First-principles data

Task: estimate the r2SCAN+rVV10 result for non-crystalline 43.9B$_2$O$_3$-48.5SiO$_2$-7.6P$_2$O$_5$ (mol%) (remark: a learned potential made the glass).
Answer: gravimetric density 2.110 g/cc, modulus of elasticity 37.784 GPa, mean number of nearest neighbours around a cation 3.451, bond length averaged over all bonds 1.480 Å and E$_{form}$ -2.645 eV/atom

Task: estimate the r2SCAN result for monoclinic Ca$_4$Ni$_3$C$_5$ [C2/m].
Answer: volumetric mass density 3.54 g/cc, E$_{hull}$ (compound itself excluded from the hull) -23 meV atom⁻¹, crystal binding energy relative to isolated atoms 5.29 eV/atom and density of states at the Fermi energy 0.20 per eV per atom